Calculations on C_i in Nb6Ni16Ge3As4 (I4/mmm) with r2SCAN yield a binding energy of a single interstitial C atom of 2.54 eV, a V(host + one C atom) − V(host) of 0.8 Å^3 and a change in total magnetic moment of the cell on adding one C atom of 0.00 μ_B.
Calculations on C_i in TbNi3B2 (P6/mmm) with r2SCAN (remark: in a cell of 18 atoms) yield a binding energy of a single interstitial C atom of -0.71 eV and a V(host + one C atom) − V(host) of 8.5 Å^3.